Calculated properties

formula, space group, system, method, remark, result
Fe2V2O7, "C2/m, monoclinic", -, r2SCAN+U, -, volume 12.3 Å³ per atom
Rb2NaUCl6, "P2_1/c, monoclinic", -, HSE06, -, calculated least direct gap 3.16 eV
Zr2NiP, "P2_1/m, monoclinic", -, r2SCAN, -, volume 16.7 Å³ per atom
Sr6TiIr2O12, C2/m, -, r2SCAN, -, density 6.62 g/cm³
(0 1 0)-oriented VCr2C2 surface, "Cmcm, orthorhombic", "outermost layer half a plane of C, subsurface half a plane of C and 2 Cr", r2SCAN, -, surface energy 2.78 J/m²
LaMnTiPb2, "I-4m2, tetragonal", -, PBEsol+DMFT, not the ground state, largest lasting moment of a d shell in the paramagnet 3.380 μB; largest instantaneous moment of a d shell 3.559 μB
AgCu6In, "P-6m2, hexagonal", "Mn incorporated on the Cu sublattice (Mn_Cu) (site 1 of 2), 1 in 18", r2SCAN, -, substitution energy 0.06 eV
Ca2CuZn2P3, "P6_3/mmc, hexagonal", -, HSE06+SOC, -, "undoped conductivity over relaxation time (a, 600 K) 0.0025 ×10¹⁸ per Ω m s; undoped conductivity over relaxation time (a, 900 K) 0.086 ×10¹⁸ per Ω m s"
Ho3AlC3, "Pnma, orthorhombic", -, r2SCAN, -, shear modulus 61.2 GPa; Young's modulus 158 GPa
Li5ScS4, "Pmmn, orthorhombic", -, HSE06, -, calculated band gap 4.36 eV
Li3Ni(CO3)(PO4), "P2_1/m, monoclinic", -, r2SCAN+U, -, electron mass (along a) 20 m_e
ZnSbAs, "P3m1, trigonal", -1.5% biaxial strain in the (0001) plane, r2SCAN, -, volume 21.2 Å³ per atom